- V2PtNiSi2 (R3m): PET-OMat-S (machine-learned potential) volume of the unit cell (hexagonal axes, 18 atoms) 270.6 Å³